Calculations on Sc₄TiSb₅ in I4/mmm, tetragonal with PET-OMat-S (machine-learned potential) yield a cell volume (Z = 2) of 495.8 Å³ and a volume per atom of 24.79 Å³.

With r²SCAN, we obtain for Sc₃AlO₆ in R3, rhombohedral a cell volume (hexagonal axes) of 323.6 Å³ and a number of formula units Z of 3.